Within GAM, the (010) surface of ZrCoGa2 (Cmcm) (9.4 Å film) (remark: doubtful: it includes the strain energy of another functional's geometry) is found to have a surface energy of 1.97 J m-2. the HgCd3Te4(001) surface (P-4m2) (top layer a half layer of Hg, then Te) was studied in r2SCAN+rVV10, where its surface energy equals 0.23 J m-2. the tetragonal Rh2CoSb(100) surface (d_slab = 3.9 Å) was studied in DFT-LDA (remark: doubtful: it includes the strain energy of another functional's geometry), where its surface energy equals 2.06 J m-2. Within r2SCAN meta-GGA, the (0001) surface of PbLaY3Ge3O13 (P63) is found to have a surface energy of 0.93 J m-2. Within r2SCAN meta-GGA, the (010) surface of Sr2P2Se6 (P21/c) is found to have a surface energy of 0.34 J m-2. Within r2SCAN meta-GGA, the Nb2W3Mo4(01-12) surface (P-3m1) is found to have a surface energy of 3.59 J m-2. Within r2SCAN meta-GGA, the Fe3Pt4Cu(113) surface (P4/mmm) is found to have a surface energy of 2.02 J m-2. the Sc2C(10-10) surface (P-3m1) (d_slab = 5.7 Å) was studied in DFT (PBEsol) (remark: doubtful: the cells may differ in a second way, such as a distortion that only some of them made, so their differences needn't come from the stated change), where its surface energy equals 1.65 J m-2. Within r2SCAN meta-GGA, the Mn3FeCo4Bi2(001) surface (I4/mmm) is found to have a surface energy of 0.31 J m-2. Within r2SCAN meta-GGA, the La3AgSnS7(10-10) surface (P63) (top layer a half layer of Ag, then 2 S) is found to have a surface energy of 0.67 J m-2. Within SevenNet-l3i5 (machine-learned potential), the HfZr3NbN5(010) surface (Imm2) (d_slab = 9.0 Å) is found to have a surface energy of 1.18 J m-2. the V6NiGa(221) surface (Pm-3) was studied in r2SCAN meta-GGA, where its surface energy equals 2.58 J m-2. the Sc2In(10-10) surface (P63/mmc) (top layer ScIn, then 2 Sc) was studied in r2SCAN meta-GGA, where its surface energy equals 1.40 J m-2. Within r2SCAN meta-GGA, the Cd2TeS(001) surface (I-42d) is found to have a surface energy of 0.43 J m-2. Within r2SCAN+rVV10, the (101) surface plane of alacranite (As8S9) is found to have a surface energy of 0.19 J m-2. Within HSEsol, the (11-20) surface of Ba4IrCuZn2 (P-6m2) (8.9 Å film) (remark: doubtful: it includes the strain energy of another functional's geometry) is found to have a surface energy of 0.54 J m-2. Within AM05, the Fe(0001) surface (R-3m) (d_slab = 19.3 Å) (remark: doubtful: it includes the strain energy of another functional's geometry) is found to have a surface energy of 3.32 J m-2. In experiments on Fe (Im-3m), the mean surface energy is 2.1 J/m² (generally measured just below the melting point). Within r2SCAN meta-GGA, the (111) surface of Mg2CrVN4 (P2/m) is found to have a surface energy of 1.00 J m-2. Within r2SCAN+rVV10, the K7Ti8Te16(10-11) surface (R-3m) is found to have a surface energy of 0.42 J m-2. Within MACE-MPA-0 (machine-learned potential), the Pt2Pd3Zn2(100) surface (C2/m) (d_slab = 8.7 Å) is found to have a surface energy of 1.54 J m-2. the Ti2PdSi2(100) surface (P4/mbm) (d_slab = 12.4 Å) was studied in HSE06 hybrid DFT (remark: doubtful: it includes the strain energy of another functional's geometry), where its surface energy equals 2.22 J m-2. the Ag2Ga2Te3Se(11-1) surface (C2) was studied in r2SCAN meta-GGA, where its surface energy equals 0.29 J m-2. Within r2SCAN+rVV10, the YbPtSb(331) surface (F-43m) is found to have a surface energy of 1.34 J m-2. the MgLaIr2Ge2(10-10) surface (P-3m1) (d_slab = 7.5 Å) was studied in DFT (PBEsol), where its surface energy equals 1.70 J m-2. Within HSE06 hybrid DFT, the CsMoO3(110) surface (P21/m) (d_slab = 8.0 Å) (remark: doubtful: it includes the strain energy of another functional's geometry) is found to have a surface energy of 0.29 J m-2. Within r2SCAN+rVV10, the SrZrAs2(10-11) surface (R-3m) (top layer a half layer of Sr, then As) is found to have a surface energy of 1.11 J m-2. the Pd4Ag5(001) surface (I4/mmm) (d_slab = 6.0 Å) was studied in SOGGA (remark: doubtful: it includes the strain energy of another functional's geometry), where its surface energy equals 1.60 J m-2. The (210) surface of Rb6MgCl8 (Fm-3m) was studied in r2SCAN meta-GGA, where its surface energy equals 0.19 J m-2. Within r2SCAN meta-GGA, the Y5Ir3(0001) surface (P63/mcm) (top layer a half layer of Y, then Y3Ir3) is found to have a surface energy of 1.01 J m-2. Within r2SCAN meta-GGA, the (110) surface of MnNi3Pt4 (I4/mmm) is found to have a surface energy of 2.20 J m-2. Within r2SCAN meta-GGA, the Y3Au(100) surface (Pnma) (top layer 2 Y, then Au) is found to have a surface energy of 1.17 J m-2. The (001) surface of Hg3ZnS4 (I-42m) was studied in r2SCAN meta-GGA, where its surface energy equals 0.24 J m-2.